DFT results

- cubic perovskite SrNbO₃ [Pm3̄m]: MS0 cell volume V (5 atoms) 65.94 Å³
- InBPSb [R3m]: PBE+D3(BJ) cell volume V (hexagonal axes) 263.6 Å³, number of formula units Z 3
- Ba₂InNbO₆ [P4/mmm]: SevenNet-l3i5 (machine-learned potential) cell volume V (Z = 1) 150.4 Å³
- MgGaCl₃ [R3m]: r2SCAN+rVV10 cell volume V (hexagonal axes, Z = 3) 363.0 Å³
- B1 LiCl: HSE cell volume V 133.6 Å³, number of formula units Z 4
- Hg₃Cd₃STe₅ [Pmmm]: r²SCAN cell volume V (Z = 1) 323.3 Å³
- Hg₅S₂Se₃ [R3m]: r²SCAN cell volume V (hexagonal axes) 843.4 Å³, number of formula units Z 3
- Co₂HfO₄ [P4₁]: PBE+U cell volume V 333.8 Å³, number of formula units Z 4
- Si₃SnC₂ [P321]: r²SCAN cell volume V (12 atoms) 175.8 Å³
- MoReOs₆ [P6̄m2]: r²SCAN cell volume V 114.0 Å³, number of atoms in the cell 8, volume per atom 14.25 Å³
- BaCaTi2O6 [Amm2]: WC cell volume V 247.6 Å³, number of formula units Z 2
- Zr₅S₈Se₂ [P3̄m1]: PBE+D3(BJ) cell volume V 334.4 Å³, number of formula units Z 1
- Cs₂SrF₄ [Pbam]: r²SCAN cell volume V 334.0 Å³, number of formula units Z 2
- NaZr₂BiTe₂ [R3̄m]: DFT-LDA cell volume V (hexagonal axes) 477.0 Å³, number of atoms in the cell 18
- Rb4Li4Te3Se [I4mm]: GGA-PBEsol cell volume V 719.8 Å³, number of formula units Z 2
- Sr₁₂Bi₁₁Cu₁₂CmS₃₆ [Pm]: r²SCAN cell volume V (72 atoms) 1639 Å³, volume per atom 22.76 Å³
- BeSnAs₂ [R3m]: DFT-LDA cell volume V (hexagonal axes) 257.8 Å³, number of atoms in the cell 12
- NiPd3Pt4 [C2/m]: r²SCAN cell volume V 235.0 Å³, number of atoms in the cell 16, volume per atom 14.69 Å³
- RbLiMn₂Br₆ [C2/c]: r2SCAN+U+rVV10 cell volume V (40 atoms) 1307 Å³, volume per atom 32.68 Å³
- Ba₄As₃ [I4̄3d]: r²SCAN cell volume V (28 atoms) 996.0 Å³, volume per atom 35.57 Å³
- BaSrCl₄ [R3̄m]: r²SCAN cell volume V (hexagonal axes, 18 atoms) 552.4 Å³
- bcc Rb: PET-MAD-S 1.6 (machine-learned potential) cell volume V (2 atoms) 187.3 Å³, volume per atom 93.67 Å³
- Pd₂AlSn [P2₁/c]: r2SCAN+D3(BJ)-ATM cell volume V 274.6 Å³, number of atoms in the cell 16, volume per atom 17.16 Å³
- Cs₂MnF₆ [Fm3̄m]: r2SCAN+U cell volume V 715.7 Å³, number of formula units Z 4